Simulation summary

[PET-OMAD-S (machine-learned potential)] hexagonal Hf4AuZnC2 (space group P-6m2): formation energy from the elements = -0.69 eV/atom